When MgPdGa2 (space group Cmcm) is calculated with r²SCAN, the Fermi-level DOS projected onto Pd 4d orbitals (per eV per Pd atom) is 0.15, the Fermi-level DOS projected onto Ga 4s orbitals (per eV per Ga atom) is 0.060 and the Fermi-level DOS projected onto Ga 4p orbitals (per eV per Ga atom) is 0.35.
We ran HSE12s on MoPt (space group P4/mmm) (remark: without LO-TO splitting) and found that its maximum zone-center phonon frequency (no LO-TO splitting) is 198 1/cm.
We ran HSE06 on IrPTe (space group Pca2$_1$) and found that its computed minimum direct band gap is 2.09 eV, its computed band-gap energy (incl. SOC) is 1.30 eV and its computed lowest direct bandgap including spin-orbit interaction is 1.99 eV.
We ran TM on AgZn$_2$InO$_4$ (space group I-42m) and found that its computed band gap is 0.00 eV.
When Ca$_4$Rh$_2$Zn$_3$ (space group C2/m) is calculated with r²SCAN, the plasma energy is 3.32 eV, the root mean square (RMS) electron velocity on the Fermi surface is 4.44 ×10⁵ m/s, the ρλ is 21.2 ×10⁻¹⁶ Ω m², the lowest plasma frequency ω$_p$ is 2.74 eV, the maximum plasma energy ħω_p is 3.72 eV and the ρλ along the most favorable axis is 17.4 ×10⁻¹⁶ Ω m².
We ran r²SCAN+rVV10 on KSnS$_3$ (space group P-1) and found that its electron effective mass at 15° from the c axis is 0.37 m0, its m$_e$* (20° from a*) is 1.3 m0 and its conduction-band effective mass at 20° to the b direction is 1.9 m0.
We ran r²SCAN on Mn$_2$CoGaC (space group P4/mmm) and found that its Co NQCC (absolute value) is 95.4 MHz, its highest Co NQR frequency is 20.5 MHz, its EFG tensor eigenvalue V$_{zz}$ for Ga is -1.27 ×10²¹ V/m², its EFG asymmetry parameter η at the Ga site is 0.00, its Ga NQCC (absolute value) is 5.24 MHz and its highest Ga NQR frequency is 2.62 MHz.
We ran PBEsol on KYIn2I2Cl4 (space group P1) and found that its one-third of the trace of the high-frequency dielectric tensor is 3.896 and its zero-frequency electronic refractive index (directional average) is 1.974.